## Sb2SeO6 in Ccce
r2SCAN meta-GGA results
cell volume: 471.9 Å³
number of atoms in the cell: 36